Computed values

compound, symmetry, case, method, result
Ba₀.₇₆₂Ca₂.₂₃₈SnO, #221, disordered solid solution, r2SCAN+rVV10, average nearest-neighbor distance d(Ba–O) 2.66 Å; average nearest-neighbor distance d(Ca–O) 2.44 Å
Cu₂Zn₀.₅Mn₀.₅SiS₄, #31, disordered solid solution, r²SCAN, average nearest-neighbor distance d(Zn–S) 2.36 Å; average nearest-neighbor distance d(Mn–S) 2.41 Å
Ca₀.₄₉₂Sr₀.₅₀₈O, #225, disordered solid solution, r²SCAN, average nearest-neighbor distance d(Ca–O) 2.45 Å; average nearest-neighbor distance d(Sr–O) 2.53 Å
La₀.₄₆₇Y₀.₅₃₃Ir₃B₂, #191, disordered solid solution, r²SCAN, average nearest-neighbor distance d(Y–B) 3.17 Å
YGe₀.₂₃₃Ga₀.₇₆₇, #63, disordered solid solution, r²SCAN, ⟨dNN(Ge–Ge)⟩ 2.64 Å; average nearest-neighbor distance d(Ge–Ga) 2.60 Å; ⟨dNN(Ga–Ga)⟩ 2.58 Å
Bi₂Fe₃AlO₉, #55, disordered solid solution, r2SCAN+U, average nearest-neighbor distance d(Fe–O) 1.96 Å; average nearest-neighbor distance d(Al–O) 1.86 Å
In₀.₃₇₅Ga₀.₆₂₅Se, #194, disordered solid solution, r2SCAN+rVV10, ⟨dNN(In–In)⟩ 2.74 Å; average nearest-neighbor distance d(In–Ga) 2.60 Å; average nearest-neighbor distance d(In–Se) 2.63 Å; ⟨dNN(Ga–Ga)⟩ 2.46 Å; average nearest-neighbor distance d(Ga–Se) 2.47 Å
Pb0.255Ca0.745S, Fm-3m, random alloy, r2SCAN+rVV10, average nearest-neighbor distance d(Pb–S) 2.94 Å; average nearest-neighbor distance d(Ca–S) 2.86 Å
Ti0.75Zr0.25B2, P6/mmm, random alloy, r²SCAN, average nearest-neighbor distance d(Ti–B) 2.42 Å; average nearest-neighbor distance d(Zr–B) 2.45 Å
Lu0.5In1.5Si2O7, C2/m, random alloy, r²SCAN, average nearest-neighbor distance d(Lu–O) 2.22 Å; average nearest-neighbor distance d(In–O) 2.18 Å
Sr₃V₀.₅Mn₁.₅O₇, #139, disordered solid solution, r2SCAN+U, average nearest-neighbor distance d(V–O) 1.89 Å; average nearest-neighbor distance d(Mn–O) 1.94 Å
In0.933B0.067As, F-43m, random alloy, r2SCAN+rVV10, average nearest-neighbor distance d(In–As) 2.63 Å; average nearest-neighbor distance d(B–As) 2.17 Å